Simulation summary

crystal; symmetry; functional; remark; net magnetization [μB/atom]
AcRuO3; Pm-3m; r2SCAN; the magnetic order is undecided; 0.00
rhombohedral Sr₃NiIrO₆; R3̄c, #167; r2SCAN; the magnetic order is undecided; 0.27
beta1-K₂ThF₆; -; HSE06; -; 0.00
monoclinic RbSrCaCl₅; P2₁/c, #14; r²SCAN+rVV10; -; 0.00